Computed values

orthorhombic InLi₂ (Cmcm, orthorhombic) was studied in r²SCAN, where its plasma energy equals 5.36 eV, its root-mean-square Fermi velocity equals 8.94 ×10⁵ m/s, its ρλ equals 16.1 ×10⁻¹⁶ Ω m², its minimum unscreened plasma frequency equals 4.26 eV, its ħω_p (max) equals 6.18 eV and its ρλ along the most favorable axis equals 12.3 ×10⁻¹⁶ Ω m².
Within HSEsol, zirconium tin carbide MAX phase is found to have an E_form of -0.95 eV per atom.
orthorhombic Ge₂HfPt₄Si₂Zr₂ (Immm, orthorhombic) was studied in PET-OMat-S (machine-learned potential), where its E_form equals -0.90 eV per atom.
tetragonal Ga₇PdY₂ (P4mm, tetragonal) was studied in r²SCAN, where its 4p orbital population per Ga atom (occupied states) equals 2.2 and its occupied Ga 4p band centre relative to E_F equals -3.99 eV.
Within HSE, samarium replacing cadmium in cubic ordered Cd₀.₈₇₅Zn₀.₁₂₅Te (F-43m, cubic) (on the 24g position, fractional coordinates 0.0, 0.25, 0.25) (remark: further charges may be stable; 4f levels left out) is found to have a trap level E_t − E_v (+1/0) of 1.59 eV and a donor ionization energy (+1/0) of 0.01 eV.
Electron transport in rhombohedral ordered In₀.₅Ga₂.₅As₂ (R3m, rhombohedral) was studied in HSE06+SOC, where its S at carrier concentration 1e+19 cm⁻³ and T = 600 K equals -1 μV K⁻¹, its S at carrier concentration 1e+20 cm⁻³ and T = 600 K equals -1 μV K⁻¹ and its S at carrier concentration 1e+21 cm⁻³ and T = 600 K equals -4 μV K⁻¹.
tetragonal Ag₂Ba₂Ca (P4/mbm, tetragonal) was studied in r²SCAN, where its interband contribution to ε_2 at 0.5 eV equals 66, its interband contribution to ε_2 at 0.75 eV equals 46, its interband contribution to ε_2 at 1 eV equals 35, its interband contribution to ε_2 at 1.25 eV equals 22, its interband contribution to ε_2 at 1.5 eV equals 15 and its interband contribution to ε_2 at 2 eV equals 7.1.
monoclinic ScZn₅ (C2/m, monoclinic) was studied in r²SCAN, where its interband contribution to ε_2 at 0.5 eV equals 49, its interband contribution to ε_2 at 0.75 eV equals 45, its interband contribution to ε_2 at 1 eV equals 35, its interband contribution to ε_2 at 1.25 eV equals 26, its interband contribution to ε_2 at 1.5 eV equals 20 and its interband contribution to ε_2 at 2 eV equals 19.
Within r2SCAN+rVV10, tetragonal IrO₂(110) deposited on cubic KMgF₃(100) is found to have a minimum distance across the interface d_min of 1.95 Å and an interfacial dipole energy of 1.88 eV.
tetragonal GaInMg₅ (P4/mmm, tetragonal) was studied in r²SCAN, where its ⟨q_Bader⟩(Mg) equals 1.11 e, its ⟨q_Bader⟩(In) equals -2.46 e and its ⟨q_Bader⟩(Ga) equals -3.10 e.
Within r2SCAN+U, Zn2V3O8 (R-3m) is found to have an electron effective mass in the ab plane of 5.7 m_0.
orthorhombic MnRu₅Zr₆ (Immm, orthorhombic) was studied in r²SCAN, where its 4d orbital population per Zr atom (occupied states) equals 2.9, its occupied Zr 4d band centre relative to E_F equals -2.60 eV, its 3d orbital population per Mn atom (occupied states) equals 6.0, its occupied Mn 3d band centre relative to E_F equals -1.12 eV, its 4d orbital population per Ru atom (occupied states) equals 7.4 and its occupied Ru 4d band centre relative to E_F equals -2.61 eV.
VRh2Au2 (I4/mmm) was studied in r²SCAN, where its average vanadium spin moment with its induced spin polarisation included equals 0.84 Bohr magnetons.
A neutral germanium vacancy in rhombohedral Bi₂GeTe₄ (R-3m, rhombohedral) (Ge-rich) was studied in r2SCAN+rVV10, where its defect formation energy without geometry optimisation equals 0.79 eV and its change in net magnetisation equals 0.0 Bohr magnetons.
Neutral oxygen in an interstitial position in hexagonal NSi₃Ti₅ (P6₃/mcm, hexagonal) (vs. pure elements, 36 atoms/cell) was studied in r2SCAN+D3(BJ)-ATM, where its energy of formation equals -2.03 eV.
Fluorine replacing oxygen in orthorhombic scandium oxide chloride (Pmmn, orthorhombic) (Δμ at the growth limit of lowest defect ΔH_f) was studied in r2SCAN+rVV10 with HSE06 band edges (remark: further charges may be stable), where its E_form (E_F at midgap) equals -1.07 eV.
Within r2SCAN with HSE06 band edges, nitrogen replacing sulfur in tetragonal DyPS₄ (I4₁/acd, tetragonal) (32g (0.07, 0.0, 0.84), in the defect's most favourable growth limit) is found to have a formation energy (charge +2, Fermi level at VBM) of 1.85 eV, a formation energy (charge +1, Fermi level at VBM) of 1.81 eV, a formation energy (charge 0, Fermi level at VBM) of 2.26 eV and a formation energy (charge -1, Fermi level at VBM) of 3.11 eV.
Positive charge carriers (holes) in beta-ditin pyrophosphate was studied in HSE06+SOC (remark: The holes are so heavy that they may hop rather than move in bands, which the calculation assumes), where its S at carrier concentration 1e+18 cm⁻³ and T = 900 K equals 762 μV K⁻¹, its S at carrier concentration 1e+19 cm⁻³ and T = 900 K equals 564 μV K⁻¹, its S at carrier concentration 1e+20 cm⁻³ and T = 900 K equals 365 μV K⁻¹ and its S at carrier concentration 1e+21 cm⁻³ and T = 900 K equals 172 μV K⁻¹.
Within r2SCAN+rVV10, monoclinic AgCuGa₂Se₂Te₂ (C2, monoclinic) is found to have a shear modulus of 22.3 GPa, an elastic modulus (E) of 59.3 GPa, a Poisson's ratio ν of 0.33, a crystal density of 5.86 g/cm3, a modulus of hydrostatic compression of 58.9 GPa and a universal elastic anisotropy index of 0.75.
triclinic C₇H₁₂Ag₃N₃O₆S (P-1, triclinic) was studied in r2SCAN+rVV10, where its dE_g/dP equals -71.6 meV/GPa, its calculated slope of E_g versus the natural logarithm of volume equals 2.05 eV, its calculated slope of the minimum direct gap vs. ln(V/V_0) equals 1.77 eV and its modulus of hydrostatic compression equals 28.6 GPa.
Within r2SCAN+rVV10, melt-quenched amorphous titanium niobium bismuth oxide (Nb/(Ti+Nb+Bi) = 0.26, Bi/(Ti+Nb+Bi) = 0.2) (remark: a learned potential made the glass; this method failed its lab check; its conductivities tend to be low) is found to have an Allen-Feldman thermal conductivity at 300 K of 0.864 W/m·K and a thermal diffusivity at 300 K of 0.364 mm²/s.
Within r²SCAN, cubic Ca₃Fe₄Si₄ (I-43m, cubic) is found to have a 3d orbital population per Fe atom (occupied states) of 6.8, an occupied Fe 3d band centre relative to E_F of -2.74 eV, a 3p orbital population per Si atom (occupied states) of 3.6 and an occupied Si 3p band centre relative to E_F of -2.78 eV.
Within HSE, cubic NbRb₃S₃Te (F-43m, cubic) is found to have a calculated direct band gap of 2.43 eV.
Within r2SCAN+rVV10 with HSE06 band edges, antimony replacing tungsten in 2H-tungsten(IV) selenide is found to have a zero-phonon line for electron capture in charge state 0 of 0.98 eV, a lattice reorganization energy λ (e⁻ capture, initial q = 0) of 0.04 eV, a luminescence band maximum for radiative capture of an electron by the defect with charge 0 of 0.94 eV and a 300 K emission peak width (FWHM) for capture of a CBM electron by the 0 charge state of 0.11 eV.
Within HSE06+SOC, electron transport in monoclinic lanthanum yttriate (P2₁/m, monoclinic) is found to have a maximum S²σ/τ at 300 K of 3.3 ×10¹⁰ W/(m K² s), a maximum S²σ/τ at 600 K of 8.8 ×10¹⁰ W/(m K² s) and a maximum S²σ/τ at 900 K of 15 ×10¹⁰ W/(m K² s).
Within r2SCAN+SOC, electron transport in monoclinic CaGa₂O₆Te (C2/c, monoclinic) is found to have a maximum S²σ/τ at 300 K of 12 ×10¹⁰ W/(m K² s), a maximum S²σ/τ at 600 K of 20 ×10¹⁰ W/(m K² s) and a maximum S²σ/τ at 900 K of 24 ×10¹⁰ W/(m K² s).
Electron transport in orthorhombic Ag₄Bi₂O₅ (Pnna, orthorhombic) was studied in HSE, where its S at carrier concentration 1e+18 cm⁻³ and T = 300 K equals -595 μV K⁻¹, its S at carrier concentration 1e+19 cm⁻³ and T = 300 K equals -397 μV K⁻¹, its S at carrier concentration 1e+20 cm⁻³ and T = 300 K equals -203 μV K⁻¹ and its S at carrier concentration 1e+21 cm⁻³ and T = 300 K equals -47 μV K⁻¹.
Within r2SCAN+rVV10, melt-quenched amorphous Si-Te-O (cation ratio Si:Te = 76:24) (remark: a learned potential made the glass) is found to have a mass per unit volume of 3.076 g/cm3, an elastic modulus (E) of 54.636 GPa, an average cation coordination of 3.960, a bond length (mean) of 1.699 Å and a per-atom formation energy of -2.503 eV per atom.
Within r²SCAN, orthorhombic Al₃La₃Sn₂ (Cmcm, orthorhombic) is found to have a maximum ρλ over the transport axes of 34.6 ×10⁻¹⁶ Ω m².
Within rMS-RPBEl, tetragonal Al₆CuTi (P4/mmm, tetragonal) is found to have a density of states within about 0.2 eV of the Fermi energy of 0.541 states/eV per atom.
Within r²SCAN, orthorhombic arsenic anhydride is found to have an average on-site harmonic force constant for arsenic of 651 N/m and an average on-site harmonic force constant for oxygen of 301 N/m.
tetragonal GaNSr (P4/nmm, tetragonal) (-2% strain applied along the [100] axis) was studied in HSE (remark: without LO-TO splitting), where its maximum zone-center phonon frequency (no LO-TO splitting) equals 718 cm^-1.